| crystal | space group | method | result |
|---|---|---|---|
| ordered Mg0.75Zn0.25Te | P-43m | r2SCAN+rVV10 | first-neighbor distance r(Zn–Te) 2.66 angstrom; first-neighbor distance r(Mg–Te) 2.78 angstrom |
| KYbBr3 | Cm | r2SCAN+rVV10 | first-neighbor distance r(Yb–Br) 2.80 angstrom; first-neighbor distance r(K–Br) 3.47 angstrom |
| ZrOSCl6 | P21/c | r2SCAN+rVV10 | first-neighbor distance r(O–S) 1.47 angstrom; first-neighbor distance r(S–Cl) 2.06 angstrom; first-neighbor distance r(Zr–O) 2.27 angstrom; first-neighbor distance r(Zr–Cl) 2.36 angstrom |
| MoNi | P21/m | r2SCAN | NN Ni–Ni separation 2.51 angstrom; first-neighbor distance r(Mo–Ni) 2.57 angstrom |
| Li4ZnSe3 | Cc | r2SCAN | first-neighbor distance r(Zn–Se) 2.39 angstrom; first-neighbor distance r(Li–Se) 2.49 angstrom |
| CaScSi3O8(OH) | P-1 | r2SCAN | first-neighbor distance r(H–O) 1.00 angstrom; first-neighbor distance r(Si–O) 1.61 angstrom; first-neighbor distance r(Sc–O) 2.04 angstrom; first-neighbor distance r(Ca–O) 2.31 angstrom |
| FeRh3Pt2 | P4/mmm | r2SCAN | first-neighbor distance r(Fe–Rh) 2.57 angstrom; first-neighbor distance r(Rh–Pt) 2.74 angstrom |
| HfRh2Ag | P4/mmm | r2SCAN | first-neighbor distance r(Hf–Rh) 2.77 angstrom; first-neighbor distance r(Rh–Ag) 2.77 angstrom |
| MgIn4Bi3 | P-1 | r2SCAN+rVV10 | NN In–In separation 2.97 angstrom; first-neighbor distance r(Mg–In) 2.97 angstrom; first-neighbor distance r(Mg–Bi) 3.05 angstrom; first-neighbor distance r(In–Bi) 3.10 angstrom |
| Tl3VSe2S2 | Fmm2 | r2SCAN+rVV10 | first-neighbor distance r(V–S) 2.14 angstrom; first-neighbor distance r(V–Se) 2.29 angstrom; first-neighbor distance r(Tl–S) 3.04 angstrom |
| TiTaCrCo | F-43m | r2SCAN | first-neighbor distance r(Ta–Cr) 2.62 angstrom; first-neighbor distance r(Ti–Co) 2.62 angstrom; first-neighbor distance r(Ti–Cr) 2.62 angstrom |
| beta-MgPd3 | Pm-3m | r2SCAN | first-neighbor distance r(Mg–Pd) 2.78 angstrom |